Simulation summary

With PET-OMat-S (machine-learned potential), we obtain for MgYCu2 (space group P63/mmc) a unit cell volume of 149.3 Å³ and a number of atoms in the cell of 8. With SevenNet-l3i5 (machine-learned potential), we obtain for Ti$_{6}$CoPd (space group I4/mmm) (remark: doubtful: it relaxed to a cell whose proportions differ from the given one's by over 8%) a unit cell volume (Z = 2) of 250.1 Å³ and a volume per atom of 15.63 Å³. With PET-OMAD-S (machine-learned potential), we obtain for rhombohedral trinickel disulfide a unit cell volume (hexagonal axes) of 192.4 Å³, a number of atoms in the cell of 15 and a volume per atom of 12.83 Å³. Calculations on Cu3Al5 (space group Amm2) with AM05 yield a unit cell volume of 224.8 Å³, a number of atoms in the cell of 16 and a volume per atom of 14.05 Å³. Calculations on Ba4Ga3Ge (space group Pmm2) with DFT-PBEsol yield a unit cell volume (Z = 1) of 264.1 Å³. With PET-OMat-S (machine-learned potential), we obtain for zinc-blende SiGe (space group F-43m) a unit cell volume (8 atoms) of 175.6 Å³. With DFT-r2SCAN, we obtain for TaVCo (space group Amm2) a unit cell volume (24 atoms) of 330.7 Å³. Calculations on silver(I) arsenate (space group P$\bar{4}$3n) with DFT-PBEsol yield a unit cell volume of 227.5 Å³, a number of formula units Z of 2 and a volume per atom of 14.22 Å³. With DFT-PBE, we obtain for CoAuIn$_{2}$ (space group Cmmm) a unit cell volume of 494.0 Å³ and a number of formula units Z of 6. With DFT-PBE, we obtain for Ga$_{3}$AlSe$_{6}$ (space group Cm) a unit cell volume of 505.2 Å³, a number of formula units Z of 2 and a volume per atom of 25.26 Å³. Calculations on La$_{3}$BiTe$_{3}$ (space group P2$_{1}$3) with r²SCAN+rVV10 yield a unit cell volume (Z = 4) of 914.2 Å³. With DFT-PBEsol, we obtain for KSbTe2 (space group R3m) a unit cell volume (hexagonal axes) of 416.4 Å³, a number of formula units Z of 3 and a volume per atom of 34.70 Å³. With PET-OMat-S (machine-learned potential), we obtain for SrCu$_{2}$SiS$_{4}$ (space group P$\bar{4}$2c) a unit cell volume (16 atoms) of 344.1 Å³ and a volume per atom of 21.51 Å³. With DFT-r2SCAN, we obtain for CaIn$_{2}$SiGe (space group C2/m) a unit cell volume (20 atoms) of 494.6 Å³ and a volume per atom of 24.73 Å³. Calculations on RbBaYWO$_{6}$ (space group P4$_{2}$/mmc) with DFT-r2SCAN yield a unit cell volume of 294.0 Å³ and a number of atoms in the cell of 20. Calculations on ScSb$_{2}$ (space group I4/mcm) with HSEsol yield a unit cell volume (12 atoms) of 286.6 Å³ and a volume per atom of 23.89 Å³. With DFT-r2SCAN, we obtain for In2Ga (space group C2/m) a unit cell volume of 142.7 Å³ and a number of atoms in the cell of 6. With r²SCAN+D3(BJ), we obtain for Nb$_{2}$ReTe$_{6}$ (space group C2/m) a unit cell volume (18 atoms) of 475.1 Å³ and a volume per atom of 26.39 Å³. With DFT-r2SCAN, we obtain for Nb$_{6}$Cu$_{7}$ (space group R$\bar{3}$m) a unit cell volume (hexagonal axes, 39 atoms) of 561.6 Å³ and a volume per atom of 14.40 Å³. Calculations on YSc$_{2}$AlN$_{4}$ (space group Pmm2) with DFT-PBEsol yield a unit cell volume of 91.48 Å³ and a number of atoms in the cell of 8. With MACE-MPA-0 (machine-learned potential), we obtain for Cs$_{2}$PbS$_{2}$O$_{8}$ (space group R$\bar{3}$m) a unit cell volume (hexagonal axes) of 693.0 Å³, a number of formula units Z of 3 and a volume per atom of 17.77 Å³. With DFT-PBEsol, we obtain for ScNbNi$_{2}$ (space group Pm) a unit cell volume (4 atoms) of 58.95 Å³. Calculations on PtCdPb (space group F$\bar{4}$3m) with DFT-PBE yield a unit cell volume (12 atoms) of 291.6 Å³. With GFN1-xTB (tight binding), we obtain for GaInP$_{2}$ (space group P$\bar{4}$m2) a unit cell volume of 192.7 Å³ and a number of formula units Z of 2.